DFT results

r²SCAN+rVV10 predicts that rhombohedral MgPdF6(11-20) deposited on tetragonal GeO2(100) has a work of separation of 0.620 J/m², a shortest distance across of 2.00 Å and an interface dipole of -0.261 eV.
hybrid DFT (HSE06) gives Tl2BeGeTe4 (space group I-42m, #121) a complexity factor of the electrons in HSE06 of 1.7, an electron mass in HSE06, in the lightest direction of 0.65 mₑ, an electron mass in HSE06, in the heaviest direction of 0.94 mₑ, a least vertical distance from the electrons' band to the next, near its edge, in HSE06 of 0.58 eV, an assured complexity factor of the electrons in HSE06 of 1.7 and an assured density-of-states mass of the electrons in HSE06 of 1.01 mₑ.
MACE-MPA-0 (machine-learned potential) predicts that LaTaN2O (space group P2_1/c, #14) (remark: without LO-TO splitting) has a highest zone-center phonon of 892 cm⁻¹.
DFT (r2SCAN) predicts that Cs2Th(AsO4)2 (space group I4_1/amd, #141) has an energy above hull of 0.0 meV/atom, a cohesive energy of 5.05 eV/atom, a density of 5.12 g/cm³ and a formation energy with spin-orbit coupling of -2.295 eV/atom.
DFT-PBEsol gives Co3GeSi (space group Cmcm, #63) (AFM, alternating (100) planes) a volume of 12 Å³ per atom.
r²SCAN+rVV10 shifted to the HSE06 gap gives TlBiCuCl6 (space group C2, #5) a calculated onset above band gap of 0.04 eV, an onset of direct absorption at 10 per μm of 2.24 eV, a direct absorption at 589 nm of 0.00 per μm and an efficiency of an ideal solar cell 0.5 μm thick by direct absorption of 17.3 %.
DFT (r2SCAN) gives Ca4SiO2 (space group C2/m, #12) a calculated band gap of 0.3 eV.
r²SCAN + spin-orbit coupling gives electrons in Ba3Mo2O9 (space group R-3c) (remark: The electrons are so heavy that they may hop rather than move in bands, which the calculation assumes) a Seebeck coefficient at 600 K (doping 1e+18 per cm³) of -771 μV/K, a Seebeck coefficient at 600 K (doping 1e+19 per cm³) of -573 μV/K, a Seebeck coefficient at 600 K (doping 1e+20 per cm³) of -374 μV/K and a Seebeck coefficient at 600 K (doping 1e+21 per cm³) of -174 μV/K.